ZnInAsSe (R3m) was studied in PBEsol, where its unit cell volume (hexagonal axes) equals 305.4 Å³ and its number of atoms in the cell equals 12.
CoNi2Si6 (I4/mmm) was studied in r²SCAN, where its unit cell volume (Z = 2) equals 228.6 Å³.
Within PET-OMAD-S (machine-learned potential), cubic perovskite thallium cadmium chloride is found to have a unit cell volume of 135.3 Å³ and a number of atoms in the cell of 5.
Sc$_2$AuGa$_3$ (P3m1) was studied in r²SCAN, where its unit cell volume (6 atoms) equals 109.7 Å³ and its volume per atom equals 18.28 Å³.